Values from experiment

formula, source, unit-cell volume [Å³]
"CsAl(NH2)4 (P4/n, 28 atoms per cell)", lab-measured, 306